{"compound": "Ru3Hf2Si4", "space_group": "C2/c, no. 15", "method": "DFT (r2SCAN)", "energy above hull [meV/atom]": 0.0, "cohesive energy [eV/atom]": 6.46, "states at Fermi level [per eV per atom]": 0.34, "unenhanced Sommerfeld coefficient [mJ/(mol K²)]": 7.29, "density [g/cm³]": 9.76, "formation energy with spin-orbit coupling [eV/atom]": -0.867}
{"compound": "Pd5HgSe", "space_group": "P4/mmm", "method": "DFT (r2SCAN)", "energy above hull [meV/atom]": 0.0, "cohesive energy [eV/atom]": 3.59, "states at Fermi level [per eV per atom]": 0.33, "unenhanced Sommerfeld coefficient [mJ/(mol K²)]": 5.39, "density [g/cm³]": 11.62, "formation energy with spin-orbit coupling [eV/atom]": -0.241}
{"compound": "Ga3Ti4", "space_group": "P6/mmm, no. 191", "method": "DFT (r2SCAN)", "energy above hull [meV/atom]": 31, "cohesive energy [eV/atom]": 4.38, "states at Fermi level [per eV per atom]": 0.38, "unenhanced Sommerfeld coefficient [mJ/(mol K²)]": 6.30, "density [g/cm³]": 6.11}
{"compound": "PdIr", "space_group": "P-6m2, no. 187", "method": "DFT (PBEsol)", "entropy at 298.15 K [J/(mol K)]": 75.44}
{"compound": "GaNi2Y", "space_group": "P63/mmc, no. 194", "method": "PBEsol+DMFT", "electronic heat capacity coefficient γ [mJ/(mol K²)]": 5.960}
{"compound": "Hf4Ni", "space_group": "I4/mmm", "method": "PBEsol+DMFT", "electronic heat capacity coefficient γ [mJ/(mol K²)]": 12.530}
{"compound": "a-Si0.65B0.35O1.3N0.35", "method": "r2SCAN+rVV10", "remark": "a learned potential made the glass; the cells have voids", "vibrational entropy at 300 K [k_B per atom]": 1.53, "zero-point energy [meV/atom]": 115}
{"compound": "AgSb", "space_group": "P-1, no. 2", "method": "DFT (r2SCAN)", "energy above hull [meV/atom]": 121, "cohesive energy [eV/atom]": 2.59, "states at Fermi level [per eV per atom]": 0.33, "unenhanced Sommerfeld coefficient [mJ/(mol K²)]": 1.56, "density [g/cm³]": 7.92, "formation energy with spin-orbit coupling [eV/atom]": 0.123}
{"compound": "Li2ZnGeS4", "space_group": "Pc", "method": "DFT (r2SCAN)", "isochoric heat capacity (50 K) [J/(mol K)]": 37.6, "isochoric heat capacity (100 K) [J/(mol K)]": 86.4, "isochoric heat capacity (200 K) [J/(mol K)]": 148.8, "isochoric heat capacity (298 K) [J/(mol K)]": 172.8, "isochoric heat capacity (600 K) [J/(mol K)]": 192.0, "isochoric heat capacity (1000 K) [J/(mol K)]": 196.8}
{"compound": "a-TiO2-Al2O3-La2O3 (molar ratio 77.3:14.7:8)", "method": "r2SCAN+rVV10", "remark": "a learned potential made the glass", "vibrational entropy at 300 K [k_B per atom]": 2.04, "zero-point energy [meV/atom]": 76.0}
{"compound": "Zn3IrSr", "space_group": "P4/nmm, no. 129", "method": "DFT (r2SCAN)", "energy above hull [meV/atom]": 0.0, "cohesive energy [eV/atom]": 3.05, "states at Fermi level [per eV per atom]": 0.44, "unenhanced Sommerfeld coefficient [mJ/(mol K²)]": 5.20, "density [g/cm³]": 7.63, "formation energy with spin-orbit coupling [eV/atom]": -0.376}
{"compound": "CuPd9Hf2", "space_group": "P4/mmm, no. 123", "method": "DFT (r2SCAN)", "energy above hull [meV/atom]": 16, "cohesive energy [eV/atom]": 5.08, "states at Fermi level [per eV per atom]": 0.50, "unenhanced Sommerfeld coefficient [mJ/(mol K²)]": 14.0, "density [g/cm³]": 12.46, "formation energy with spin-orbit coupling [eV/atom]": -0.620}
{"compound": "HgAl2Se4", "space_group": "Fd-3m", "method": "DFT (r2SCAN)", "vibrational entropy (50 K) [J/(mol K)]": 32.9, "vibrational entropy (100 K) [J/(mol K)]": 89.6, "vibrational entropy (200 K) [J/(mol K)]": 181.3, "vibrational entropy (298 K) [J/(mol K)]": 244.3, "vibrational entropy (600 K) [J/(mol K)]": 361.9, "vibrational entropy (1000 K) [J/(mol K)]": 450.1}
{"compound": "K2AgPdF6", "space_group": "Fm-3m", "method": "DFT (r2SCAN)", "energy above hull [meV/atom]": 13, "cohesive energy [eV/atom]": 3.50, "states at Fermi level [per eV per atom]": 0.13, "unenhanced Sommerfeld coefficient [mJ/(mol K²)]": 3.1, "density [g/cm³]": 4.24}
{"compound": "NiLa2O4", "space_group": "P42/ncm, no. 138", "method": "r2SCAN+U", "isochoric heat capacity (50 K) [J/(mol K)]": 30.8, "isochoric heat capacity (100 K) [J/(mol K)]": 75.6, "isochoric heat capacity (200 K) [J/(mol K)]": 126.0, "isochoric heat capacity (298 K) [J/(mol K)]": 147.7, "isochoric heat capacity (600 K) [J/(mol K)]": 166.6, "isochoric heat capacity (1000 K) [J/(mol K)]": 171.5}
{"compound": "HfSb", "space_group": "P213, no. 198", "method": "DFT (r2SCAN)", "vibrational entropy (50 K) [J/(mol K)]": 9.0, "vibrational entropy (100 K) [J/(mol K)]": 29.4, "vibrational entropy (200 K) [J/(mol K)]": 59.0, "vibrational entropy (298 K) [J/(mol K)]": 78.0, "vibrational entropy (600 K) [J/(mol K)]": 112.2, "vibrational entropy (1000 K) [J/(mol K)]": 137.6}
{"compound": "Zn6Hf6O", "space_group": "Fd-3m, no. 227", "method": "DFT (r2SCAN)", "energy above hull [meV/atom]": 0.0, "cohesive energy [eV/atom]": 4.52, "states at Fermi level [per eV per atom]": 0.80, "unenhanced Sommerfeld coefficient [mJ/(mol K²)]": 24.3, "density [g/cm³]": 11.75, "formation energy with spin-orbit coupling [eV/atom]": -0.681}
{"compound": "Pd3CuAu2", "space_group": "Cmmm", "method": "DFT (r2SCAN)", "energy above hull [meV/atom]": 22, "cohesive energy [eV/atom]": 3.93, "states at Fermi level [per eV per atom]": 0.49, "unenhanced Sommerfeld coefficient [mJ/(mol K²)]": 6.84, "density [g/cm³]": 14.11, "formation energy with spin-orbit coupling [eV/atom]": -0.101}
{"compound": "CdTlNa2F8", "space_group": "Pmmm, no. 47", "method": "DFT (r2SCAN)", "energy above hull [meV/atom]": 50, "cohesive energy [eV/atom]": 3.29, "states at Fermi level [per eV per atom]": 0.55, "unenhanced Sommerfeld coefficient [mJ/(mol K²)]": 15.5, "density [g/cm³]": 5.55, "formation energy with spin-orbit coupling [eV/atom]": -2.254}
{"compound": "Al3Au7", "space_group": "P63mc, no. 186", "method": "DFT (r2SCAN)", "energy above hull [meV/atom]": 21, "cohesive energy [eV/atom]": 3.75, "states at Fermi level [per eV per atom]": 0.30, "unenhanced Sommerfeld coefficient [mJ/(mol K²)]": 7.2, "density [g/cm³]": 13.73, "formation energy with spin-orbit coupling [eV/atom]": -0.290}
{"compound": "Co3Pt2", "space_group": "P-3m1", "system": "-1.5% biaxial strain in the (0001) plane", "method": "PBEsol+DMFT", "electronic heat capacity coefficient γ [mJ/(mol K²)]": 82.60}
{"compound": "Sn2Pd2Ca", "space_group": "C2/m, no. 12", "method": "DFT (r2SCAN)", "energy above hull [meV/atom]": 17, "cohesive energy [eV/atom]": 4.05, "states at Fermi level [per eV per atom]": 0.32, "unenhanced Sommerfeld coefficient [mJ/(mol K²)]": 3.75, "density [g/cm³]": 7.12, "formation energy with spin-orbit coupling [eV/atom]": -0.686}
{"compound": "SrAuSn", "space_group": "Pnma", "method": "DFT (r2SCAN)", "energy above hull [meV/atom]": 0.0, "cohesive energy [eV/atom]": 3.64, "states at Fermi level [per eV per atom]": 0.29, "unenhanced Sommerfeld coefficient [mJ/(mol K²)]": 2.04, "density [g/cm³]": 8.43, "formation energy with spin-orbit coupling [eV/atom]": -0.822}
{"compound": "GaZnLa4O", "space_group": "Cmcm, no. 63", "method": "DFT (r2SCAN)", "energy above hull [meV/atom]": 73, "cohesive energy [eV/atom]": 4.38, "states at Fermi level [per eV per atom]": 0.73, "unenhanced Sommerfeld coefficient [mJ/(mol K²)]": 12.11, "density [g/cm³]": 6.17}